First-principles data

- Y4C2PH (Cmcm): r²SCAN unit cell volume 565.8 Å³, number of formula units Z 4
- CuP2Si (I-42d, no. 122): PET-MAD-S 1.6 (machine-learned potential) unit cell volume 282.7 Å³, number of formula units Z 4
- SSe2Sn3 (C2/m, no. 12): PET-OMAD-S (machine-learned potential) unit cell volume (12 atoms) 304.8 Å³
- HfN2W (P-6m2, no. 187): GGA-PBEsol unit cell volume 42.95 Å³, number of formula units Z 1
- F6HfTa (Fm-3m, no. 225): LDA (remark: doubtful: a missing or small moment may come from starting with too little spin, or none) unit cell volume (Z = 4) 535.4 Å³
- CoSn2 (I4/mcm, no. 140): r2SCAN+rVV10 unit cell volume 215.3 Å³, number of atoms in the cell 12
- LiIn (Pm-3m): revPBE unit cell volume 40.96 Å³, number of atoms in the cell 2
- RuIr2NiAl4 (P4mm): r²SCAN unit cell volume (8 atoms) 103.7 Å³
- Sr2ScNbO6 (P4/mbm): GGA-PBEsol unit cell volume 259.8 Å³, number of atoms in the cell 20, volume per atom 12.99 Å³
- Hg2O5Si2 (C2, no. 5): HSE06 unit cell volume (18 atoms) 335.7 Å³
- CuTlO2 (R-3m): HISS unit cell volume (hexagonal axes, 12 atoms) 176.7 Å³
- In5LuRu (P4/mmm, no. 123): PET-MAD-S 1.6 (machine-learned potential) unit cell volume 155.9 Å³, number of formula units Z 1, volume per atom 22.27 Å³